Calculated properties

Calculations on Tc2Ga3Ge3 (P21/c) with DFT-PBEsol yield a magnetic moment of 0.00 μB per formula unit.
Calculations on Bi2TeS (No. 156) with DFT-PBE yield a magnetic moment of 0.00 μB per formula unit.